Computed values

- K<sub>2</sub>AtF (#129): r2SCAN+rVV10 energy above the convex hull 2 meV per atom, crystallographic density D<sub>x</sub> 4.06 g/cm3, formation energy E<sub>f</sub> calculated with spin–orbit coupling (SOC) -2.167 eV atom⁻¹